Calculated properties

crystal  symmetry  method  result
Hf₄AgZn  P4/mmm  DFT-LDA  unit cell volume (Z = 1) 111.9 Å³
zincblende GaSb  F-43m  GGA-PBE  unit cell volume (8 atoms) 240.1 Å³; volume per atom 30.02 Å³
L12 TiAl3  Pm-3m  r²SCAN  cell volume (Z = 1) 61.92 Å³
Na₂NiO₂  Cmc2₁  SevenNet-l3i5 (machine-learned potential)  unit-cell volume 240.9 Å³; number of formula units Z 4
Ti₂RhPt  P4/mmm  HISS  volume of the unit cell (4 atoms) 59.28 Å³
Si₃Ge₄  C2/m  r²SCAN  cell volume 602.1 Å³; number of atoms in the cell 28
cubic BaZrO₃  Pm-3m  PET-MAD-S 1.6 (machine-learned potential)  cell volume (Z = 1) 74.21 Å³; volume per atom 14.84 Å³
YCu₂Si₂  I4/mmm  DFT-LDA  cell volume 148.2 Å³; number of atoms in the cell 10
Ba₃Dy₂O₃(BO₃)₂  P6₃/mmc  r²SCAN  unit cell volume (Z = 2) 508.5 Å³; volume per atom 15.89 Å³
Ba8Sn2Sb  C2/m  r²SCAN  unit-cell volume 1051 Å³; number of atoms in the cell 22; volume per atom 47.77 Å³
monoclinic NiWO₄  -  PET-OMat-S (machine-learned potential)  unit cell volume 134.5 Å³; number of formula units Z 2
TiSi₃O₈  P2/m  GGA-PBEsol  unit-cell volume (12 atoms) 102.2 Å³; volume per atom 8.514 Å³
Ta₂MoB₄  Imm2  r²SCAN  unit cell volume (Z = 2) 140.6 Å³
Fe₃CoSi₄  R3  r²SCAN  cell volume V (hexagonal axes) 259.2 Å³; number of formula units Z 3; volume per atom 10.80 Å³
YScGe  P4/nmm  vdW-DF-cx  cell volume 135.1 Å³; number of formula units Z 2
CaMgGe₃  Pmn2₁  PET-MAD-S 1.6 (machine-learned potential)  unit cell volume (Z = 2) 246.1 Å³
Pb₂CdHgSe₄  P3m1  r²SCAN  volume of the conventional unit cell (8 atoms) 270.1 Å³
EuCdGeSe₄  Ama2  r2SCAN+rVV10  conventional cell volume (28 atoms) 749.6 Å³
Co₇GeSi  P3m1  GGA-PBE  unit cell volume (Z = 1) 100.2 Å³
Y₂Hf₂O₇  Cmmm  HSE  unit cell volume 280.5 Å³; number of atoms in the cell 22
ordered Mg₀.₅Cd₀.₅  Fd-3m  PET-OMat-S (machine-learned potential)  unit cell volume (16 atoms) 351.0 Å³
Zr2PdAu3  P4mm  r²SCAN  unit cell volume 109.9 Å³; number of atoms in the cell 6
SnO2  C2/m  PET-MAD-S 1.6+D3(BJ) (machine-learned potential)  unit cell volume 335.2 Å³; number of formula units Z 8
RhH₂F₆  C2/c  r2SCAN+rVV10  unit cell volume (36 atoms) 401.4 Å³
Cd2BeTe3  P42/mnm  r2SCAN+rVV10  unit-cell volume (24 atoms) 754.1 Å³
BaAgCl₆  R-3m  GGA-PBEsol  unit cell volume (hexagonal axes) 602.4 Å³; number of atoms in the cell 24; volume per atom 25.10 Å³
Nb₃W₅  Pmm2  AM05  unit cell volume (Z = 1) 131.9 Å³
YZr₂Cu  P4mm  HSE  unit cell volume (4 atoms) 90.61 Å³; volume per atom 22.65 Å³
Tl2CrV3O8  C2/m  PBE+U  volume of the unit cell (28 atoms) 371.3 Å³
orthorhombic CoP  -  GGA-PBEsol  volume of the conventional unit cell 88.39 Å³; number of atoms in the cell 8; volume per atom 11.05 Å³
CaIrO3-type Fe₂O₃  -  HSE  unit cell volume 189.6 Å³; number of formula units Z 4
rocksalt TiC  -  SCAN  volume of the conventional unit cell 80.95 Å³; number of formula units Z 4